First-principles data

Formula; Symmetry; Theory; Remark; Total magnetic moment per formula unit [μB]
Co2AuCu2In; P3m1; DFT (LDA); another spin order may be lower; 2.0
Cs2Ag7Cd8; P-3; r2SCAN+rVV10; -; 0.00
Mn2SnTe4; Cmmm; AM05; not the ground state; 0.00
chromium(III) telluride; R-3; DFT (PBEsol); -; 0.10
Sr2Au2Hg; P4/mbm; r2SCAN+rVV10; -; 0.00
Ti2Fe2Co2GaAl; P-4m2; DFT (r2SCAN); -; 0.00
Mn10CuGe5; I422; DFT (r2SCAN); -; 0.00
Ti3Te; Pm-3n; DFT (r2SCAN); -; 1.39
Zr2VMo; Fm-3m; TPSS; not the ground state; 2.91
Li2HgAl2S5; C2; DFT (r2SCAN); -; 0.00
Sc3CS2; Immm; DFT (r2SCAN); -; 0.00
Fe4F13; R3; r2SCAN+U; -; 2.50
Ti2NbO6; P4_2/mnm; r2SCAN+rVV10; -; 1.00
LaGdIr6B4; P6/mmm; DFT (r2SCAN); -; 7.03
Pu2Pt2Pb; P4/mbm; DFT (r2SCAN); another spin order may be lower; 10.24
Nb4BeC2; C2/m; DFT (r2SCAN); -; 0.00